[r2SCAN] Li2SiO3 (Aem2): bulk modulus = 87 GPa
[EAM (force field)] L12 Au3Cu: bulk modulus = 157 GPa
[PBEsol] CsCl-type ScCu: bulk modulus = 98 GPa
[r2SCAN] TlLuCo2O6 (Pmc2_1): bulk modulus = 214 GPa
[PBEsol] Ti3NbC4 (Pm-3m): bulk modulus = 282 GPa
[PET-OMAD-S (machine-learned potential)] rock-salt BaSe (Fm-3m): bulk modulus = 39 GPa [lab value: bulk modulus 36 GPa (rock-salt)]
[PBEsol] B2AlN3 (P3m1): bulk modulus = 288 GPa
[PBEsol] TiTaCu2 (P-6m2): bulk modulus = 151 GPa
[MACE-MPA-0 (machine-learned potential)] YCuZn2 (Fm-3m): bulk modulus = 75 GPa
[SevenNet-l3i5 (machine-learned potential)] ZrWAl6 (P4/mmm): bulk modulus = 128 GPa
[PBE+D3(BJ)] 2H-SnS2 (P-3m1), biaxial ε_∥ = -1%, (0001) plane: bulk modulus = 38 GPa [lab value: SnS2 (berndtite, P-3m1): bulk modulus 29 GPa (single crystal, linear P-V fit to 5 GPa, static compression)]
[r2SCAN+rVV10] cubic BaTiO3 (Pm-3m): bulk modulus = 186 GPa [lab value: bulk modulus 200 GPa (cubic perovskite)]
[PET-OMAD-S (machine-learned potential)] Ca2PI (R-3m): bulk modulus = 34 GPa
[PBEsol] AlN: bulk modulus = 202 GPa [lab value: bulk modulus 194 GPa (4-coordinated)]
[r2SCAN+rVV10] RbTlTe2 (I4/mcm): bulk modulus = 20 GPa
[PET-OMAD-S (machine-learned potential)] Pb4Te3Se (Pm-3m): bulk modulus = 45 GPa